Simulation summary

Task: estimate the HSE06 with spin–orbit coupling result for free holes in ordered Mg₀.₇₅Zn₀.₂₅O in Pm3̄m.
Answer: largest ratio of power factor to scattering time at 300 K 37 ×10¹⁰ W/(m K² s), largest ratio of power factor to scattering time at 600 K 68 ×10¹⁰ W/(m K² s) and largest ratio of power factor to scattering time at 900 K 93 ×10¹⁰ W/(m K² s)

Task: estimate the r²SCAN result for Zr₅RuN₃ in P4/mmm.
Answer: compression modulus 212 GPa

Task: estimate the r²SCAN result for cesium molybdenyl iodate in Pna2₁ (remark: without LO-TO splitting).
Answer: top zone-centre optical mode 969 cm-1

Task: estimate the r²SCAN+DMFT at 600 K with a fixed double counting result for Fe₉Co₄ in I4/m (double counting: fixed, bands: r2scan, kelvin: 600).
Answer: relative DMFT spectral weight of the magnetic ions at the poorer gap edge (taken as 0 for no gap or a gap set by a wide band) 0.00 % and site-averaged persistent magnetic moment μ_Fe in DMFT 2.05 Bohr magnetons

Task: estimate the r²SCAN result for La6In5Bi in Immm.
Answer: plasma energy 3.19 eV, root-mean-square Fermi velocity 4.16 ×10⁵ m/s, ρ0λ product 22.2 ×10⁻¹⁶ Ω m², smallest principal plasma frequency 2.84 eV, plasma frequency along the direction where it is highest 3.44 eV and ρ × λ (best axis) 20.0 ×10⁻¹⁶ Ω m²

Task: estimate the HSE06+D3 result for a two-dimensional structure of digallium pentatelluride in Cmc2₁ (1L).
Answer: energy of cleavage 0.21 J/m²

Task: estimate the r²SCAN with spin–orbit coupling result for CoIr₅Ga₄ in P4/mmm.
Answer: orbital contribution to the Co magnetic moment with spins oriented along the c axis 0.030 Bohr magnetons and orbital contribution to the Co magnetic moment with spins oriented along the a axis 0.067 Bohr magnetons

Task: estimate the r²SCAN result for Sr₃ScIn₁₂ in P4/mmm.
Answer: ε2 at 3 eV excluding the intraband (Drude) term 7.7 and ε2 at 5 eV excluding the intraband (Drude) term 4.3

Task: estimate the r²SCAN result for Rb₂HfCl₂I₄ in C2/m (remark: doubtful).
Answer: electron effective mass m* 1.50 m0

Task: estimate the r²SCAN result for BeGeAs₂ in I4̄2d (temperature: 300).
Answer: largest principal value of the r2SCAN BTE lattice thermal conductivity tensor at 300 K 45.92 W/(m·K), isotopically pure average lattice thermal conductivity at 300 K (r2SCAN, BTE) 47.92 W/(m·K), four-phonon contribution to the total scattering rate of heat-carrying phonons at 300 K (BTE, r2SCAN) 6.0 %, phonon mean free path at which the normalized cumulative κL reaches 0.5 (BTE with r2SCAN, T = 300 K) 327.8 nm, r2SCAN phonon thermal conductivity in the a direction at 300 K from Boltzmann transport theory 45.92 W/(m·K) and κ_lat,b (300 K, BTE, r2SCAN) 45.92 W/(m·K)

Task: estimate the PBEsol+DMFT at 600 K with a fixed double counting result for Ni₂Ga in P6₃/mmc.
Answer: relative DMFT spectral weight of the magnetic ions at the poorer gap edge (taken as 0 for no gap or a gap set by a wide band) 0.00 %

Q: What does HSE give for the Cd_Ge defect in a-GeO₂ (averaged over sites) (remark: this method failed its lab check; a learned potential made the glass)?
A: The ε(0/1-) − Ev is 3.37 eV, the Ec − ε(0/1-) is 1.85 eV, the ε(1-/2-) − Ev is 3.00 eV, the Ec − ε(1-/2-) is 2.23 eV, the ε(0/2-) − Ev is 3.18 eV and the Ec − ε(0/2-) is 2.04 eV.

Q: What does r²SCAN+rVV10 give for the P4̄m2 InGaAs₂(100) [zincblende (110)]/I4̄2d CuInSe₂(110) interface?
A: The ideal work of separation is 1.27 J/m², the minimum distance across the interface d_min is 2.35 Å and the interfacial dipole is -0.313 eV.

Q: What does r²SCAN give for VW₂Mo₅ in I4/mmm?
A: The elastic constant C11 is 491 GPa, the elastic constant C12 is 169 GPa, the elastic constant C13 is 169 GPa, the elastic constant C33 is 493 GPa, the elastic constant C44 is 110 GPa and the elastic constant C66 is 111 GPa.

Task: estimate the GGA-PBEsol result for Zn₃SbI₃ in Pm.
Answer: hole eff. mass (directional harmonic avg.) 0.226 m0, Hill shear modulus 10.99 GPa, polycrystalline Young's modulus (Hill) 27.86 GPa, ν_VRH 0.267 and isotropic aggregate VP 2.630 km s⁻¹

Q: What does HSEsol give for the (100) facet of ordered Sc₀.₅Al₀.₅N in P4/nmm (film thickness 12.3 Å)?
A: The conduction band minimum below the vacuum level is 2.72 eV.